Simulation summary

Compound	Space group	Functional	Remark	Result
Li3TlV2O6	Pc, no. 7	PBE+U	another spin order may be lower	magnetic moment 2.00 μB per formula unit
alpha-bismuth tetratitanate	-	HSE	-	total magnetic moment per formula unit 0.00 μB
NaMn4O8	C2/m	r²SCAN	the magnetic order is undecided	magnetic moment 1.00 μB per formula unit
LiSr3Pd	P-1	r²SCAN	-	magnetic moment 0.00 μB/formula unit
Cu2MnPtS4	I-42m	GGA-PBEsol	another spin order may be lower	total magnetic moment per formula unit 1.57 μB
Ga2SiSe	I-42d, no. 122	HSE	-	total magnetic moment 0.00 μB per formula unit
Hg4TeS3	Pmn21, no. 31	r2SCAN+rVV10	-	net magnetic moment 0.00 μB per formula unit
Fe2CoNi9	P4/mmm, no. 123	r²SCAN	-	total spin moment per formula unit 14.68 μB
Fe11Ru5	P4/mmm, no. 123	r²SCAN	-	magnetic moment 34.96 μB per formula unit
NaLaSe2	R-3m, no. 166	r²SCAN	-	magnetic moment per formula unit 0.00 μB
Zr3Au2In	P4/mmm, no. 123	r²SCAN	-	magnetic moment per formula unit 0.1 μB
Ca6Zr5TiF36	C2/m, no. 12	PBE0	-	magnetic moment 0.00 μB per formula unit